Calculated properties

Q: What does DFT (r2SCAN) give for cubic LiSc3Zn4 in Im-3m?
A: The mean energy for a set of vacant lattice sites is 1.77 eV.